Simulation summary

## Mn5Rh6In [Immm]
DFT-r2SCAN results
mean Bader basin volume (Mn): 10.6 Å³
mean Bader basin volume (Rh): 17.7 Å³
mean Bader basin volume (In): 14.3 Å³

## KTl2CeBr6 [P2_1/c]
r2SCAN+U results
mean Bader basin volume (K): 22.2 Å³
mean Bader basin volume (Tl): 34.3 Å³
mean Bader basin volume (Ce): 21.0 Å³
mean Bader basin volume (Br): 43.1 Å³

## LiCeIBr4 [C2/m]
r2SCAN+rVV10 results
mean Bader basin volume (Li): 4.1 Å³
mean Bader basin volume (Ce): 19.4 Å³
mean Bader basin volume (I): 46.8 Å³
mean Bader basin volume (Br): 41.1 Å³

## NpI2Br2 [P2/m]
r2SCAN+rVV10 results
mean Bader basin volume (Np): 20.6 Å³
mean Bader basin volume (I): 50.1 Å³
mean Bader basin volume (Br): 37.2 Å³